DFT-r2SCAN gives Zr4GaSnN2 in P-6m2 a mean Bader charge (Zr) of 1.52 e, a mean Bader charge (Ga) of -1.15 e, a mean Bader charge (Sn) of -1.02 e and a mean Bader charge (N) of -1.97 e.
DFT-r2SCAN gives Gd3OsO7 in Amm2 a mean Bader charge (Gd) of 2.17 e, a mean Bader charge (Os) of 2.36 e and a mean Bader charge (O) of -1.27 e.
r²SCAN+rVV10 predicts that CuScTe$_2$ in No. 156 has a mean Bader charge (Cu) of 0.23 e, a mean Bader charge (Sc) of 1.67 e and a mean Bader charge (Te) of -0.95 e.
r²SCAN+U+rVV10 predicts that Cs$_3$Cr$_2$SnCl$_9$ in No. 5 has a mean Bader charge (Cs) of 0.88 e, a mean Bader charge (Cr) of 1.39 e, a mean Bader charge (Sn) of 1.35 e and a mean Bader charge (Cl) of -0.75 e.
DFT-r2SCAN predicts that ordered MnAs$_{0.5}$P$_{0.5}$ in No. 187 has a mean Bader charge (Mn) of 0.91 e, a mean Bader charge (As) of -0.79 e and a mean Bader charge (P) of -1.02 e.
DFT-r2SCAN gives ordered Hf$_{0.2}$Zr$_{0.8}$Ru in No. 123 a mean Bader charge (Hf) of 1.57 e, a mean Bader charge (Zr) of 1.55 e and a mean Bader charge (Ru) of -1.56 e.
r²SCAN+rVV10 gives RbCu$_2$AuS$_2$ in No. 12 a mean Bader charge (Rb) of 0.84 e, a mean Bader charge (Cu) of 0.36 e, a mean Bader charge (Au) of -0.09 e and a mean Bader charge (S) of -0.74 e.
DFT-r2SCAN predicts that Zr4PdAg in Cmmm has a mean Bader charge (Pd) of -1.47 e and a mean Bader charge (Ag) of -1.13 e.